1. Sb2Se3 (antimony selenide) [Pnma]: MPB, on r2SCAN with the gap of HSE06 (remark: the shortest wavelength that was tried) shortest wavelength at which a waveguide's dispersion is anomalous 1016 nm
2. 1T-hafnium disulfide [P-3m1]: MPB, on r2SCAN with the gap of HSE06 (remark: the shortest wavelength that was tried) shortest wavelength at which a waveguide's dispersion is anomalous 868 nm